1. LaRhSe in No. 156: r²SCAN spectral reflectance R(λ) at 450 nm 39 %, spectral reflectance R(λ) at 550 nm 46 %, spectral reflectance R(λ) at 633 nm 49 %, spectral reflectance R(λ) at 650 nm 49 %
2. HfNiZn5 in No. 123: r²SCAN spectral reflectance R(λ) at 450 nm 50 %, spectral reflectance R(λ) at 550 nm 55 %, spectral reflectance R(λ) at 633 nm 50 %, spectral reflectance R(λ) at 650 nm 51 %